DFT results

formula  symmetry  theory  sizes of spin moments (with spin-orbit coupling, Co) [μB]  sizes of spin moments (with spin-orbit coupling, Ni) [μB]  sizes of spin moments (with spin-orbit coupling, Pt) [μB]  net spin moment (with spin-orbit coupling) [μB per formula unit]
Co2NiPt  P4/mmm  r2SCAN meta-GGA  2.11  0.85  0.38  5.11